Computed values

r2SCAN+rVV10 run on C14H11ClF3N (P-1) finished: electrons per atom (filled shells, C 2p) = 2.7, band centre from the valence band top (filled shells, C 2p) = -5.19 eV, electrons per atom (filled shells, H 1s) = 0.7, band centre from the valence band top (filled shells, H 1s) = -6.14 eV, electrons per atom (filled shells, N 2p) = 3.5, band centre from the valence band top (filled shells, N 2p) = -6.94 eV
r2SCAN+rVV10 run on Er5Sb3 (Pnma) finished: electrons per atom (filled shells, Er 5d) = 2.2, band centre from the Fermi level (filled shells, Er 5d) = -2.08 eV, electrons per atom (filled shells, Sb 5s) = 1.5, band centre from the Fermi level (filled shells, Sb 5s) = -10.01 eV, electrons per atom (filled shells, Sb 5p) = 3.7, band centre from the Fermi level (filled shells, Sb 5p) = -3.26 eV
DFT (r2SCAN) run on HoErO2Se (P2_1/m) finished: electrons per atom (filled shells, Ho 5d) = 1.4, band centre from the valence band top (filled shells, Ho 5d) = -3.36 eV, electrons per atom (filled shells, Er 5d) = 1.4, band centre from the valence band top (filled shells, Er 5d) = -3.29 eV, electrons per atom (filled shells, O 2p) = 4.9, band centre from the valence band top (filled shells, O 2p) = -3.20 eV
DFT (r2SCAN) run on Al2Te4O11 (P2_1/c) finished: electrons per atom (filled shells, O 2p) = 5.1, band centre from the valence band top (filled shells, O 2p) = -2.82 eV